Simulation summary

Formula & Symmetry & Case & Method & Remark & Result \\
\hline
Ta$_{4}$NiIr$_{7}$ & #12 & -1% (001) biaxial strain & PET-OMat-S (machine-learned potential) & - & lowest optical phonon frequency at Γ (imaginary shown as negative) 58.31 cm-1 \\
mullite-type PbAlO(BO$_{3}$) & - & - & HSE06 & - & ΔH$_{f}$ -2.39 eV/atom \\
α-quartz silicon dioxide & - & Ga–Sn defect pair (Ga$_\text{Si}$–Sn$_\text{Si}$) & PBE0 & the host may rearrange around Ga_Si–Sn_Si(+1) & (+/0) level relative to the valence band maximum 0.56 eV \\
CaMgTl2Br3Cl3 & P1 & - & LDA & doubtful: it includes the strain energy of another functional's geometry & ΔH$_{f}$ -1.72 eV/atom \\
C$_{10}$H$_{5}$F$_{3}$N$_{4}$S & #2 & - & r2SCAN+rVV10 & - & average QTAIM atomic volume of C 8.1 Å³; average QTAIM atomic volume of H 4.7 Å³; average QTAIM atomic volume of N 16.8 Å³; average QTAIM atomic volume of S 25.2 Å³; average QTAIM atomic volume of F 14.9 Å³ \\
L12-ordered Cu$_{3}$Ag (100) surface & - & top layer CuAg, then 2 Cu and, on the other side, top layer 2 Cu, then CuAg & r2SCAN & - & average surface energy of the two slab faces 1.42 J/m²; mean tensile surface stress averaged over in-plane directions 1.5 N/m \\
Zr$_{8}$Al & #139 & - & r2SCAN & - & Zr–Al nearest-neighbor distance 3.09 Å; shortest Zr–Zr bond length 3.12 Å \\
MgCo$_{4}$P$_{2}$ & #136 & - & r2SCAN & - & bulk modulus B$_{0}$ 177 GPa \\
CdGaAsS & #160 & - & r2SCAN & signs depend on the cell's orientation & piezoelectric modulus e$_{15}$ 0.03 C/m2; piezoelectric modulus e$_{22}$ 0.00 C/m2; piezoelectric modulus e$_{31}$ 0.05 C/m2; piezoelectric modulus e$_{33}$ -0.13 C/m2 \\
CaTiF$_{6}$ (calcium hexafluorotitanate) & #225 & (110) surface plane, top layer 2 F, then CaTiF$_{2}$, from the bulk band edges & r2SCAN & - & valence band maximum below the vacuum level 9.86 eV \\
MnPuO$_{4}$(OH)$_{2}$ & #8 & - & r2SCAN+U & - & mean Bader effective charge Q$_{B}$ of Mn 1.91 e; mean Bader effective charge Q$_{B}$ of Pu 2.84 e; mean Bader effective charge Q$_{B}$ of O -1.00 e; mean Bader effective charge Q$_{B}$ of H 0.64 e \\
Ga$_{4}$N$_{3}$Sb & #156 & lattice fixed to that of Ga$_{4}$N$_{3}$As & r2SCAN & - & lowest optical phonon frequency at Γ (imaginary shown as negative) -44.39 cm-1 \\